| compound | symmetry | system | observed | method | remark | result |
|---|---|---|---|---|---|---|
| C12H10BrN3O2S | P-1 | - | - | r2SCAN+rVV10 | - | hole eff. mass (16° from [1−1−1]) 1.7 mₑ; hole eff. mass (21° from [111]) 6.5 mₑ; hole eff. mass (21° from [01−1]) 32 mₑ |
| C8H2Ni2O6 | R3m | - | - | r2SCAN+rVV10 | - | energy separation to the next valence band of the same spin 0.00 eV |
| WMoB | Fmmm | - | - | r²SCAN | - | net magnetization 0.00 μB per atom |
| PtSi2O4 | P2_1/c | uniaxial [100] strain of -3% | - | rev-vdW-DF2 | - | calculated lowest direct bandgap 0.974 eV |
| LaCe3Pr2N6 | C2/m | - | - | r²SCAN | - | volume per atom 17.0 Å³/atom |
| Mg5ZnO6 | P-6m2 | biaxial ε_∥ = -1%, (11-20) plane | - | PET-OMAD-S (machine-learned potential) | - | volume per atom 11.1 Å³/atom |
| Cs2Np2SnSe6 | C2/m | - | - | r2SCAN+rVV10 | - | E_above_hull 37 meV/atom; E_coh 4.25 eV/atom; D_calc 5.69 g/cc |
| V2FeRh | P4/mmm | - | - | r²SCAN | - | plasma frequency 5.00 eV; Fermi velocity v_F (rms) 3.74 ×10⁵ m/s; ρ_0λ product 7.80 ×10⁻¹⁶ Ω m²; minimum plasma frequency 4.93 eV; maximum plasma frequency 5.12 eV; resistivity–mean free path product along the best axis 7.69 ×10⁻¹⁶ Ω m² |
| Cu2HgSiTe3Se | Cm | - | - | HSE06 + SOC | - | undoped Seebeck coefficient at 300 K -240 μV/K; undoped Seebeck coefficient at 600 K -201 μV/K; undoped Seebeck coefficient at 900 K -167 μV/K |
| rhombohedral alite (Ca3SiO5) | - | H_{i} | - | DD-RSH-CAM | The perfect crystal gains by a distortion that a defect or a carrier set off in another calculation, so it is probably unstable at 0 K, and these numbers are for the undistorted form | transition level (+1/−1) above E_v 4.60 eV; transition level (+1/−1) below E_c 2.06 eV |
| Sc2Rh5AlB2 | P4/mbm | - | - | r2SCAN + SOC | The undoped crystal's own electrons and holes change the coefficient by 10 μV/K or more up to 10²¹ per cm³ at 300 K, up to 10²¹ at 600 K and up to 10²¹ at 900 K, and the second set's often at heavier doping and lower temperature too. Those values hang on the overlap, and on giving electrons and holes the same relaxation time. r2SCAN can close a real gap. HSE06 gives these bands no gap | intrinsic Seebeck coefficient at 300 K with DOS scattering -3 μV/K; intrinsic Seebeck coefficient at 600 K with DOS scattering -16 μV/K; intrinsic Seebeck coefficient at 900 K with DOS scattering -20 μV/K |
| AgSnGeO5 | C2/c | - | - | r²SCAN | - | electric field gradient V_zz at Ag -7.47 ×10²¹ V/m²; quadrupole asymmetry parameter for silver 0.36; electric field gradient V_zz at Sn 5.36 ×10²¹ V/m²; quadrupole asymmetry parameter for tin 0.66; electric field gradient V_zz at Ge 4.64 ×10²¹ V/m²; quadrupole asymmetry parameter for germanium 0.03 |
| bilayer with GeI2 on top of PtO2 | - | - | - | HSE06 with r2SCAN's spin-orbit shift | - | calculated band gap E_g of the bottom layer 3.43 eV; calculated band gap E_g of the top layer 2.66 eV |
| WN2 | P6_422 | - | - | r²SCAN | - | effective e_33 along the optimum direction 0.00 C/m²; max. longitudinal piezo coefficient d 0.0 pC/N; absolute hydrostatic piezoelectric constant d_h 0.0 pC/N; largest longitudinal open-circuit electric field per unit uniaxial stress 0.0 mV m/N; maximum thickness-mode electromechanical coupling coefficient k_t² 0.0 %; highest electromechanical coupling k² in the thickness-shear mode 0.2 % |
| Rb6(AsF6)F6 | R-3 | - | - | r²SCAN | - | first-neighbor distance r(As–F) 1.74 angstrom; first-neighbor distance r(Rb–F) 2.69 angstrom |
| MgSO4 | F-43m | - | MgSO4 (orthorhombic, Cmcm): density = 2.96 g/cm³; MgSO4 (phase not stated): cohesive energy = 2708.1 kJ/mol (298 K) | r²SCAN | - | E_above_hull 79 meV/atom; E_coh 4.72 eV/atom; D_calc 1.68 g/cc |
| NaGdO2 | I41/amd | - | - | r²SCAN | - | electron density-of-states effective mass 0.45 mₑ; electron effective density of states (Nc) at 300 K 7.6e+18 cm⁻³; ΔE to next CB (same spin) 0.18 eV; m_h 1.4 mₑ; m_h* (DOS) 8.1 mₑ; effective density of states in the valence band at 300 K 5.8e+20 cm⁻³ |
| Rh3As2 | P-3m1 | - | - | r²SCAN | - | frequency of the lowest Γ-point optical mode (negative values denote imaginary frequencies) 79.13 1/cm |
| tetragonal TiAl3(101)/tetragonal NiF2(101) interface | - | - | - | r2SCAN+rVV10 | - | shortest distance across the interface 1.89 angstrom; dipole-induced potential shift at the interface -0.702 eV |
| KAg2SbS4 | I-42m | - | - | HSE06 + SOC | - | undoped Seebeck coefficient at 600 K -398 μV/K; undoped Seebeck coefficient at 900 K -271 μV/K |
| SrSbBiO6 | P312 | - | - | r²SCAN | - | hole conductivity effective mass (directional harmonic mean) 3.966 mₑ |
| Li2LaNpO2Se2 | P4mm | - | - | r²SCAN | - | magnitude of C_Q(La) 39.5 MHz; position of the highest-frequency peak in the lanthanum NQR spectrum 8.47 MHz; electric field gradient V_zz at O 0.70 ×10²¹ V/m²; quadrupole asymmetry parameter for oxygen 0.98; magnitude of C_Q(O) 0.436 MHz; position of the highest-frequency peak in the oxygen NQR spectrum 0.116 MHz |
| La2ScVS6 | P2_1/c | - | - | r²SCAN | - | first-neighbor distance r(V–S) 2.42 angstrom; first-neighbor distance r(Sc–S) 2.53 angstrom; first-neighbor distance r(La–S) 2.88 angstrom |
| La3CuZrS7 | P6_3 | biaxial ε_∥ = -1.2%, (10-10) plane | - | HISS | - | calculated VBM–CBM gap 3.19 eV |
| RhPt4Cu4 | I4/mmm | - | - | r²SCAN | - | ε″ (interband, 3 eV) 12; ε″ (interband, 5 eV) 5.1 |
| Zr4Fe4Si7 | I4/mmm | - | - | r²SCAN | - | Zr 4d orbital occupancy per atom 3.2; centroid of the occupied Zr 4d PDOS (E_F = 0) -2.51 eV; Fe 3d orbital occupancy per atom 7.0; centroid of the occupied Fe 3d PDOS (E_F = 0) -2.47 eV; Si 3p orbital occupancy per atom 2.9; centroid of the occupied Si 3p PDOS (E_F = 0) -3.89 eV |
| amorphous O66.67Ti33.33 | - | Cl_{O} | - | HSE06 | this method failed its lab check; a learned potential made the glass | standard deviation of the (+1/0) trap level above E_V among sites 0.25 eV; standard deviation of the (0/-1) trap level above E_V among sites 0.16 eV |
| 6H-LiBa3Ir2O9 | - | - | - | r²SCAN | - | calculated direct gap E_g^dir 0.21 eV; calculated band gap including spin-orbit coupling 0.00 eV |
| Rb2UOCl5 | I4mm | - | - | HSE06 | - | calculated VBM–CBM gap 3.69 eV |
| IrGa2 | Immm | - | - | HSE06 | - | calculated VBM–CBM gap 0.00 eV |
| MoPtSi | Pnma | - | - | r²SCAN | - | abs. cross section per particle volume (small sphere in water, 400–700 nm) 12 μm²/μm³; abs. cross section per particle volume (small sphere in water, 700–1350 nm) 4.4 μm²/μm³ |
| CaInP | P3m1 | - | - | BLYP+D3 | - | frequency of the lowest Γ-point optical mode (negative values denote imaginary frequencies) 121.3 1/cm |